DFT results

Formula; Symmetry; Method; Remark; HfTaGe–TiTaGe mixing energy (P4/nmm endmembers as reference) [meV per atom]
Hf3TiTa4Ge4; I4mm; DFT-LDA; doubtful: it includes the strain energy of another functional's geometry; 7.630